When rhombohedral Cs4SrMg3F12 [R-3m] is calculated with DFT (r2SCAN), the mean atoms-in-molecules (AIM) charge on Cs is 0.92 e, the mean atoms-in-molecules (AIM) charge on Sr is 1.71 e, the mean atoms-in-molecules (AIM) charge on Mg is 1.78 e and the mean atoms-in-molecules (AIM) charge on F is -0.89 e.
When tetragonal BaFe2Si2 [I4/mmm] is calculated with DFT (r2SCAN), the mean atoms-in-molecules (AIM) charge on Ba is 1.27 e, the mean atoms-in-molecules (AIM) charge on Fe is -0.09 e and the mean atoms-in-molecules (AIM) charge on Si is -0.55 e.